DFT results

| Crystal | Space group | Theory | Result |
|---|---|---|---|
| KCl3 | P-1 | DFT-HSE06 | cell volume V 276.2 Å³; number of formula units Z 2; volume per atom 34.53 Å³ |
| NiPtCo3Si5 | P4mm | DFT-PBE | cell volume V 116.5 Å³; number of atoms in the cell 10; volume per atom 11.65 Å³ |
| CdKCsSe2 | P-4m2 | DFT-PBEsol | cell volume V (5 atoms) 170.9 Å³ |
| YPbCl5 | C2/c | r2SCAN+rVV10 | cell volume V 666.7 Å³; number of atoms in the cell 28; volume per atom 23.81 Å³ |